VAsO2Br (#11); r2SCAN+U; energy offset ΔE to the next same-spin valence band 0.12 eV
InAlO3 (#194), substitutional Si impurity at the Al site (Si(Al)), at the chemical potential limit most favorable to the defect; r2SCAN with HSE06 band edges; E_form (EF at midgap) 0.07 eV
Sr7Sn3O2 (#65); HSE06; calculated band gap 0.00 eV
Al4GeO8 (#12); HSE06; ΔHf -2.81 eV/atom